When PbNiMo2O8 (lead nickel molybdenum oxide) (space group No. 164) is calculated with r2SCAN+U, the mean Bader effective charge QB of Pb is 1.55 e, the mean Bader effective charge QB of Ni is 1.47 e, the mean Bader effective charge QB of Mo is 2.75 e and the mean Bader effective charge QB of O is -1.07 e. We ran r2SCAN on intermetallic TaZn3Ga3 (space group No. 166) and found that its mean Bader effective charge QB of Ta is 0.74 e, its mean Bader effective charge QB of Zn is -0.07 e and its mean Bader effective charge QB of Ga is -0.18 e. When ZrGeSi (space group No. 63) is calculated with r2SCAN, the mean Bader effective charge QB of Zr is 1.46 e, the mean Bader effective charge QB of Ge is -0.54 e and the mean Bader effective charge QB of Si is -0.91 e. When TlYbI3 (space group Cmcm) is calculated with r2SCAN+rVV10, the mean Bader effective charge QB of Tl is 0.62 e, the mean Bader effective charge QB of Yb is 1.49 e and the mean Bader effective charge QB of I is -0.70 e. When Fr3H2Cl (space group P-3m1) is calculated with r2SCAN+rVV10, the mean Bader effective charge QB of Fr is 0.79 e, the mean Bader effective charge QB of H is -0.76 e and the mean Bader effective charge QB of Cl is -0.86 e. We ran r2SCAN on TiIr (space group Cmcm) and found that its mean Bader effective charge QB of Ti is 1.51 e and its mean Bader effective charge QB of Ir is -1.51 e. When Fe(HF2)F2 (space group No. 15) is calculated with r2SCAN+U+rVV10, the mean Bader effective charge QB of Fe is 2.16 e, the mean Bader effective charge QB of H is 0.75 e and the mean Bader effective charge QB of F is -0.73 e. When Mg2PSe (space group No. 8) is calculated with r2SCAN, the mean Bader effective charge QB of Mg is 1.63 e, the mean Bader effective charge QB of P is -1.62 e and the mean Bader effective charge QB of Se is -1.65 e. When Rh2SbTe3 (space group No. 6) is calculated with r2SCAN, the mean Bader effective charge QB of Rh is -0.30 e, the mean Bader effective charge QB of Sb is 0.43 e and the mean Bader effective charge QB of Te is 0.05 e. We ran r2SCAN on CoPtSi4 (cobalt platinum silicide) (space group No. 166) and found that its mean Bader effective charge QB of Co is -1.00 e, its mean Bader effective charge QB of Pt is -2.09 e and its mean Bader effective charge QB of Si is 0.77 e. When CsNbOBr4 (space group No. 5) is calculated with r2SCAN+rVV10, the mean Bader effective charge QB of Cs is 0.84 e, the mean Bader effective charge QB of Nb is 2.42 e, the mean Bader effective charge QB of O is -1.03 e and the mean Bader effective charge QB of Br is -0.56 e. When Ca2ScNbO6 (space group P21/c) is calculated with r2SCAN, the mean Bader effective charge QB of Ca is 1.60 e, the mean Bader effective charge QB of Sc is 2.10 e, the mean Bader effective charge QB of Nb is 2.86 e and the mean Bader effective charge QB of O is -1.36 e. When intermetallic BaAgZn2 (space group No. 63) is calculated with r2SCAN, the mean Bader effective charge QB of Ba is 1.19 e, the mean Bader effective charge QB of Ag is -0.69 e and the mean Bader effective charge QB of Zn is -0.25 e. We ran r2SCAN on SrCaGe2O6 (space group No. 15) and found that its mean Bader effective charge QB of Sr is 1.63 e, its mean Bader effective charge QB of Ca is 1.65 e, its mean Bader effective charge QB of Ge is 2.43 e and its mean Bader effective charge QB of O is -1.36 e. We ran r2SCAN on intermetallic NiRh3Zn2 (space group No. 65) and found that its mean Bader effective charge QB of Ni is 0.31 e, its mean Bader effective charge QB of Rh is -0.40 e and its mean Bader effective charge QB of Zn is 0.45 e. When Sr2PdTiO6 (strontium palladium titanium oxide) (space group No. 225) is calculated with r2SCAN, the mean Bader effective charge QB of Sr is 1.64 e, the mean Bader effective charge QB of Pd is 1.57 e, the mean Bader effective charge QB of Ti is 2.31 e and the mean Bader effective charge QB of O is -1.19 e. When Pd31Si12 (palladium silicide) (space group No. 150) is calculated with r2SCAN, the mean Bader effective charge QB of Pd is -0.33 e and the mean Bader effective charge QB of Si is 0.85 e. We ran r2SCAN on V6SnAs (vanadium tin arsenide) (space group No. 200) and found that its mean Bader effective charge QB of V is 0.45 e, its mean Bader effective charge QB of Sn is -1.26 e and its mean Bader effective charge QB of As is -1.44 e. When NiPd14Te (nickel palladium telluride) (space group No. 38) is calculated with r2SCAN, the mean Bader effective charge QB of Ni is 0.35 e, the mean Bader effective charge QB of Pd is -0.06 e and the mean Bader effective charge QB of Te is 0.44 e. When Bi2Ge2S5 (space group No. 164) is calculated with r2SCAN+rVV10, the mean Bader effective charge QB of Bi is 1.29 e, the mean Bader effective charge QB of Ge is 0.90 e and the mean Bader effective charge QB of S is -0.88 e. We ran r2SCAN on Li2TcF6 (lithium technetium fluoride) (space group No. 162) and found that its mean Bader effective charge QB of Li is 0.92 e, its mean Bader effective charge QB of Tc is 2.45 e and its mean Bader effective charge QB of F is -0.72 e. We ran r2SCAN on skutterudite ThOs4As12 and found that its mean Bader effective charge QB of Th is 2.01 e, its mean Bader effective charge QB of Os is -0.15 e and its mean Bader effective charge QB of As is -0.12 e. We ran r2SCAN+rVV10 on KEuGeSe4 (space group P21/m) and found that its mean Bader effective charge QB of K is 0.83 e, its mean Bader effective charge QB of Eu is 1.63 e, its mean Bader effective charge QB of Ge is 0.98 e and its mean Bader effective charge QB of Se is -0.86 e. We ran r2SCAN+U on FeTcF6 (iron technetium fluoride) (space group No. 2) and found that its mean Bader effective charge QB of Fe is 1.66 e, its mean Bader effective charge QB of Tc is 2.45 e and its mean Bader effective charge QB of F is -0.68 e. When intermetallic BaAg2In2 (space group No. 139) is calculated with r2SCAN, the mean Bader effective charge QB of Ba is 1.30 e, the mean Bader effective charge QB of Ag is -0.66 e and the mean Bader effective charge QB of In is 0.01 e. When InZr3Te6 (space group P21/m) is calculated with r2SCAN+rVV10, the mean Bader effective charge QB of In is 0.60 e, the mean Bader effective charge QB of Zr is 1.70 e and the mean Bader effective charge QB of Te is -0.95 e. We ran r2SCAN+U on K2MnCl4F2 (space group No. 12) and found that its mean Bader effective charge QB of K is 0.89 e, its mean Bader effective charge QB of Mn is 1.88 e, its mean Bader effective charge QB of Cl is -0.57 e and its mean Bader effective charge QB of F is -0.69 e. We ran r2SCAN+rVV10 on Ag(NH3)I (space group No. 11) and found that its mean Bader effective charge QB of Ag is 0.40 e, its mean Bader effective charge QB of N is -1.14 e, its mean Bader effective charge QB of H is 0.41 e and its mean Bader effective charge QB of I is -0.48 e. We ran r2SCAN on intermetallic Ti3CrIr2 (space group No. 123) and found that its mean Bader effective charge QB of Ti is 1.35 e, its mean Bader effective charge QB of Cr is -0.78 e and its mean Bader effective charge QB of Ir is -1.64 e. When La3Pd2Zn2Si4 (lanthanum palladium zinc silicide) (space group No. 71) is calculated with r2SCAN, the mean Bader effective charge QB of La is 1.49 e, the mean Bader effective charge QB of Pd is -0.79 e, the mean Bader effective charge QB of Zn is -0.44 e and the mean Bader effective charge QB of Si is -0.50 e. We ran r2SCAN+rVV10 on Ba2Cu2SbAs (space group No. 187) and found that its mean Bader effective charge QB of Ba is 1.29 e, its mean Bader effective charge QB of Cu is -0.16 e, its mean Bader effective charge QB of Sb is -1.02 e and its mean Bader effective charge QB of As is -1.25 e. When intermetallic Mg2Au4InSn (space group No. 166) is calculated with r2SCAN, the mean Bader effective charge QB of Mg is 1.65 e, the mean Bader effective charge QB of Au is -1.11 e, the mean Bader effective charge QB of In is 0.67 e and the mean Bader effective charge QB of Sn is 0.48 e.